Simulation summary

We ran r²SCAN+rVV10 on Ba3ZnO4 (R-3c) and found that its r2SCAN phonon thermal conductivity in the a direction at 300 K from Boltzmann transport theory is 2.25 W/m·K, its b-axis lattice thermal conductivity at 300 K from the Boltzmann transport equation with r2SCAN is 2.25 W/m·K, its lattice contribution to the c-axis thermal conductivity at 300 K from Boltzmann transport theory at the r2SCAN level is 2.21 W/m·K, its phonon mean free path at 50% cumulative lattice thermal conductivity at 300 K (BTE, r2SCAN) is 15.8 nm, its isotopically pure average lattice thermal conductivity at 300 K (r2SCAN, BTE) is 2.24 W/m·K and its τ_4ph⁻¹/τ_tot⁻¹ for heat-carrying modes (r2SCAN-BTE, T = 300 K) is 8.0 %.
We ran r²SCAN+rVV10 on BaSnS3 (Pnma) and found that its r2SCAN phonon thermal conductivity in the a direction at 300 K from Boltzmann transport theory is 2.12 W/m·K, its b-axis lattice thermal conductivity at 300 K from the Boltzmann transport equation with r2SCAN is 3.84 W/m·K, its lattice contribution to the c-axis thermal conductivity at 300 K from Boltzmann transport theory at the r2SCAN level is 2.29 W/m·K, its phonon mean free path at 50% cumulative lattice thermal conductivity at 300 K (BTE, r2SCAN) is 33.7 nm, its isotopically pure average lattice thermal conductivity at 300 K (r2SCAN, BTE) is 2.78 W/m·K and its τ_4ph⁻¹/τ_tot⁻¹ for heat-carrying modes (r2SCAN-BTE, T = 300 K) is 5.0 %.
We ran r²SCAN on ordered Mg0.25Zn0.75O (Cm) and found that its r2SCAN phonon thermal conductivity in the a direction at 300 K from Boltzmann transport theory is 26.60 W/m·K, its b-axis lattice thermal conductivity at 300 K from the Boltzmann transport equation with r2SCAN is 31.82 W/m·K, its lattice contribution to the c-axis thermal conductivity at 300 K from Boltzmann transport theory at the r2SCAN level is 26.27 W/m·K, its phonon mean free path at 50% cumulative lattice thermal conductivity at 300 K (BTE, r2SCAN) is 117.2 nm, its isotopically pure average lattice thermal conductivity at 300 K (r2SCAN, BTE) is 30.45 W/m·K and its τ_4ph⁻¹/τ_tot⁻¹ for heat-carrying modes (r2SCAN-BTE, T = 300 K) is 8.5 %.
When YZnAsO (P4/nmm) is calculated with r²SCAN, the r2SCAN phonon thermal conductivity in the a direction at 300 K from Boltzmann transport theory is 6.56 W/m·K, the b-axis lattice thermal conductivity at 300 K from the Boltzmann transport equation with r2SCAN is 6.56 W/m·K, the lattice contribution to the c-axis thermal conductivity at 300 K from Boltzmann transport theory at the r2SCAN level is 3.04 W/m·K, the phonon mean free path at 50% cumulative lattice thermal conductivity at 300 K (BTE, r2SCAN) is 15.5 nm, the isotopically pure average lattice thermal conductivity at 300 K (r2SCAN, BTE) is 5.42 W/m·K and the τ_4ph⁻¹/τ_tot⁻¹ for heat-carrying modes (r2SCAN-BTE, T = 300 K) is 7.5 %.